Computed values

crystal & symmetry & functional & remark & result \\
\hline
amorphous Ti58Ca24La12W6 & - & DFT-r2SCAN & a learned potential made the glass; the alloy has partly unmixed & vibrational entropy at 300 K 4.57 k_B per atom; zero-point energy 27.4 meV/atom \\
Fe$_2$Ni$_3$Ir & No. 11 & DFT-r2SCAN & - & energy above hull 42 meV/atom; cohesive energy 5.18 eV/atom; states at Fermi level 0.48 per eV per atom; unenhanced Sommerfeld coefficient 6.72 mJ/(mol K²); density 11.26 g/cm³; formation energy with spin-orbit coupling -0.111 eV/atom \\